Calculated properties

Compound, Symmetry, Case, Theory, Frequency ω at which the normalized cumulative κL of 100 nm grains reaches 50% [cm⁻¹], Frequency ω at which the normalized cumulative κL of 100 nm grains reaches 90% [cm⁻¹]
NaGaCr₂O₈, C2/m, at 300 kelvin, r2SCAN, 74, 267
Zn₃InGaO₆, R3m, at 600 kelvin, r2SCAN, 94, 205
Cd₂OS, Cmc2₁, at 300 kelvin, r2SCAN, 53, 220
MgMnGa₄Se₈, P4̄, at 600 kelvin, r2SCAN+rVV10, 42, 89